DFT results

r2SCAN predicts that hexagonal La-Ir-Pt compound LaIrPt (P-6m2) has an energy above hull of 79 meV/atom, a cohesive energy of 6.47 eV/atom, a states at Fermi level of 0.25 per eV per atom, an unenhanced Sommerfeld coefficient of 1.74 mJ/(mol K²), a density of 12.91 g/cm³ and a formation energy with spin-orbit coupling of -0.874 eV/atom. r2SCAN predicts that trigonal yttrium palladium platinum germanide (YPdPt2Ge2) (P-3m1) has an energy above hull of 29 meV/atom, a cohesive energy of 5.42 eV/atom, a states at Fermi level of 0.37 per eV per atom, an unenhanced Sommerfeld coefficient of 5.16 mJ/(mol K²), a density of 11.44 g/cm³ and a formation energy with spin-orbit coupling of -0.846 eV/atom. r2SCAN gives YPbH (P-6m2) an energy above hull of 0.0 meV/atom, a cohesive energy of 3.75 eV/atom, a states at Fermi level of 0.22 per eV per atom, an unenhanced Sommerfeld coefficient of 1.56 mJ/(mol K²), a density of 8.15 g/cm³ and a formation energy with spin-orbit coupling of -0.681 eV/atom. r2SCAN predicts that Pd8AuSb2 (Cm) has an energy above hull of 53 meV/atom, a cohesive energy of 4.04 eV/atom, a states at Fermi level of 0.45 per eV per atom, an unenhanced Sommerfeld coefficient of 11.6 mJ/(mol K²), a density of 11.61 g/cm³ and a formation energy with spin-orbit coupling of -0.281 eV/atom. PBEsol+DMFT gives NiAs-type niobium monosulfide (NbS) an electronic heat capacity coefficient γ of 3.630 mJ/(mol K²). PBEsol+DMFT predicts that tetragonal Co-Pt-Pd compound CoPt2Pd (P4/mmm) has an electronic heat capacity coefficient γ of 45.48 mJ/(mol K²). r2SCAN gives TbPt2Ge2 (P4/nmm) (remark: 4f levels left out) an energy above hull of 16 meV/atom, a states at Fermi level of 0.50 per eV per atom, an unenhanced Sommerfeld coefficient of 5.85 mJ/(mol K²), a density of 12.52 g/cm³ and a formation energy with spin-orbit coupling of -0.925 eV/atom. r2SCAN predicts that monoclinic PbCuP2O7 (P21/c) has a vibrational entropy (50 K) of 23 J/(mol K), a vibrational entropy (100 K) of 67 J/(mol K), a vibrational entropy (200 K) of 147 J/(mol K), a vibrational entropy (298 K) of 214 J/(mol K), a vibrational entropy (600 K) of 364 J/(mol K) and a vibrational entropy (1000 K) of 492 J/(mol K). r2SCAN+rVV10 predicts that Ta2IrTe6 (C2/m) has an energy above hull of 87 meV/atom, a cohesive energy of 4.70 eV/atom, a states at Fermi level of 0.44 per eV per atom, an unenhanced Sommerfeld coefficient of 9.36 mJ/(mol K²), a density of 9.14 g/cm³ and a formation energy with spin-orbit coupling of -0.335 eV/atom. r2SCAN gives tetragonal ScTiCu4GaAl (P4/mmm) an energy above hull of 7 meV/atom, a cohesive energy of 4.21 eV/atom, a states at Fermi level of 0.25 per eV per atom, an unenhanced Sommerfeld coefficient of 4.72 mJ/(mol K²) and a density of 6.63 g/cm³. r2SCAN+rVV10 gives AlPSe4 (P-42c) an isochoric heat capacity (50 K) of 52.8 J/(mol K), an isochoric heat capacity (100 K) of 85.8 J/(mol K), an isochoric heat capacity (200 K) of 120.0 J/(mol K), an isochoric heat capacity (298 K) of 133.8 J/(mol K), an isochoric heat capacity (600 K) of 145.2 J/(mol K) and an isochoric heat capacity (1000 K) of 148.2 J/(mol K). r2SCAN gives orthorhombic Sc-Sn compound ScSn3 (Cmcm) an energy above hull of 27 meV/atom, a cohesive energy of 3.78 eV/atom, a states at Fermi level of 0.37 per eV per atom, an unenhanced Sommerfeld coefficient of 3.44 mJ/(mol K²), a density of 6.74 g/cm³ and a formation energy with spin-orbit coupling of -0.328 eV/atom. r2SCAN predicts that orthorhombic Sc-Rh-In compound Sc6RhIn5 (Cmmm) has an energy above hull of 71 meV/atom, a cohesive energy of 4.04 eV/atom, a states at Fermi level of 0.53 per eV per atom, an unenhanced Sommerfeld coefficient of 14.9 mJ/(mol K²) and a density of 6.15 g/cm³. PBEsol+DMFT predicts that Lu2PdAg (P4/mmm) (+1% uniaxial strain along [110]) has an electronic heat capacity coefficient γ of 6.064 mJ/(mol K²). r2SCAN, harmonic gives hexagonal Pb3Y2Si3O12 (P63/m) (element: Pb) a ratio of the lowest phonon gap's upper edge to its lower (1 if there is no gap) by r2SCAN of 1.15, a zero-point energy by r2SCAN of 72.8 meV per atom, a vibrational entropy at 298 K by r2SCAN of 438 J/(mol K), a mean frequency of Pb's vibrations by r2SCAN of 86 cm⁻¹, a mean force constant of Pb by r2SCAN of 128 N/m and a root-mean-square displacement of Pb along one axis at 0 K by r2SCAN of 0.0342 Å. r2SCAN+rVV10 predicts that non-crystalline Si0.9Ge0.1O2 (remark: a learned potential made the glass) has a vibrational entropy at 300 K of 1.72 k_B per atom and a zero-point energy of 103 meV/atom. r2SCAN, harmonic predicts that orthorhombic yttrium scandium selenide (YScSe3) (Pnma) has a ratio of the lowest phonon gap's upper edge to its lower (1 if there is no gap) by r2SCAN of 1, a zero-point energy by r2SCAN of 27.6 meV per atom and a vibrational entropy at 298 K by r2SCAN of 183.5 J/(mol K). r2SCAN gives tetragonal magnesium nickel germanide (MgNi15Ge4) (P4/mmm) an energy above hull of 23 meV/atom, a cohesive energy of 4.55 eV/atom, a states at Fermi level of 0.55 per eV per atom, an unenhanced Sommerfeld coefficient of 26.0 mJ/(mol K²) and a density of 8.89 g/cm³. r2SCAN+rVV10, harmonic, at constant volume gives Ag2BeSiTe4 (I-4) a harmonic heat capacity at 298 K by r2SCAN of 184.0 J/(mol K). r2SCAN gives LaMgCu2 (R-3m) an energy above hull of 29 meV/atom, a cohesive energy of 3.51 eV/atom, a states at Fermi level of 0.70 per eV per atom, an unenhanced Sommerfeld coefficient of 6.60 mJ/(mol K²) and a density of 5.76 g/cm³. PBEsol+DMFT gives A15 niobium metal (Nb) an electronic heat capacity coefficient γ of 3.632 mJ/(mol K²). In the lab, Nb (Im-3m) shows a Sommerfeld coefficient of 7.8 mJ/(mol K²) (normal state, low-temperature specific heat). r2SCAN gives tetragonal LaIrGeP (P4/nmm) an energy above hull of 50 meV/atom, a cohesive energy of 5.65 eV/atom, a states at Fermi level of 0.34 per eV per atom, an unenhanced Sommerfeld coefficient of 3.24 mJ/(mol K²), a density of 8.63 g/cm³ and a formation energy with spin-orbit coupling of -1.055 eV/atom. r2SCAN predicts that orthorhombic Er2S3 (erbium sesquisulfide) (Pnma) has a vibrational entropy (50 K) of 16.0 J/(mol K), a vibrational entropy (100 K) of 50.5 J/(mol K), a vibrational entropy (200 K) of 112.5 J/(mol K), a vibrational entropy (298 K) of 156.5 J/(mol K), a vibrational entropy (600 K) of 240.0 J/(mol K) and a vibrational entropy (1000 K) of 303.0 J/(mol K). r2SCAN gives orthorhombic hafnium cobalt phosphide (HfCoP) (Pnma) an energy above hull of 0.0 meV/atom, a cohesive energy of 5.92 eV/atom, a states at Fermi level of 0.10 per eV per atom, an unenhanced Sommerfeld coefficient of 0.75 mJ/(mol K²), a density of 11.1 g/cm³ and a formation energy with spin-orbit coupling of -1.098 eV/atom. r2SCAN predicts that monoclinic sodium copper zirconium sulfide (Na2Cu2ZrS4) (C2/m) has a vibrational entropy (50 K) of 29.7 J/(mol K), a vibrational entropy (100 K) of 97.2 J/(mol K), a vibrational entropy (200 K) of 212.4 J/(mol K), a vibrational entropy (298 K) of 292.5 J/(mol K), a vibrational entropy (600 K) of 443.7 J/(mol K) and a vibrational entropy (1000 K) of 557.1 J/(mol K). r2SCAN gives SrCu4Al6 (P-6m2) an energy above hull of 38 meV/atom, a cohesive energy of 3.83 eV/atom, a states at Fermi level of 0.24 per eV per atom, an unenhanced Sommerfeld coefficient of 6.3 mJ/(mol K²) and a density of 4.76 g/cm³. r2SCAN gives GaNbS2 (P-6m2) an energy above hull of 133 meV/atom, a cohesive energy of 4.71 eV/atom, a states at Fermi level of 0.11 per eV per atom, an unenhanced Sommerfeld coefficient of 1.00 mJ/(mol K²) and a density of 5.08 g/cm³. r2SCAN gives orthorhombic Pd-Au-Ga compound Pd2Au5Ga (Pbam) an energy above hull of 36 meV/atom, a cohesive energy of 3.72 eV/atom, a states at Fermi level of 0.26 per eV per atom, an unenhanced Sommerfeld coefficient of 4.88 mJ/(mol K²), a density of 15.85 g/cm³ and a formation energy with spin-orbit coupling of -0.209 eV/atom. PBEsol+DMFT predicts that Co6InSb (P4/mmm) has an electronic heat capacity coefficient γ of 238.80 mJ/(mol K²). r2SCAN predicts that Ca3Pd2Au9 (Immm) has an energy above hull of 26 meV/atom, a cohesive energy of 3.78 eV/atom, a states at Fermi level of 0.34 per eV per atom, an unenhanced Sommerfeld coefficient of 11.1 mJ/(mol K²), a density of 12.23 g/cm³ and a formation energy with spin-orbit coupling of -0.554 eV/atom. r2SCAN gives tetragonal Ta-Nb-In compound TaNb14In (P4/mmm) an energy above hull of 16 meV/atom, a cohesive energy of 6.29 eV/atom, a states at Fermi level of 1.12 per eV per atom, an unenhanced Sommerfeld coefficient of 42.4 mJ/(mol K²), a density of 9.08 g/cm³ and a formation energy with spin-orbit coupling of -0.018 eV/atom. r2SCAN+rVV10 predicts that orthorhombic La-Ni-Bi compound La2NiBi (Pnma) has an energy above hull of 0.0 meV/atom, a cohesive energy of 4.77 eV/atom, a states at Fermi level of 0.21 per eV per atom, an unenhanced Sommerfeld coefficient of 1.96 mJ/(mol K²), a density of 7.89 g/cm³ and a formation energy with spin-orbit coupling of -0.776 eV/atom.